Calculated properties

ScMg2Sn2 (Cmcm); r2SCAN (remark: metallic, and in good metals electrons carry most of the heat); bulk over shear modulus 1.51; longitudinal sound speed 4.76 km/s; transverse sound speed 2.82 km/s; mean sound speed 3.12 km/s; Debye temperature 328 K; minimum lattice thermal conductivity 0.72 W/(m K)